| crystal | space group | theory | density-of-states mass m_d* for holes [m₀] | VB effective density of states at 300 K [cm^-3] | energy separation ΔE to the next valence band [eV] |
|---|---|---|---|---|---|
| Cd2SrBr6 | C2/m | r2SCAN+rVV10 | 3.1 | 1.4e+20 | 0.01 |
| Sr(OH)I·4H2O | P-1 | r2SCAN+rVV10 | 6.7 | 4.4e+20 | 0.39 |
| Al2GaBiS6 | C2/c | r2SCAN+rVV10 | 2.8 | 1.1e+20 | 0.12 |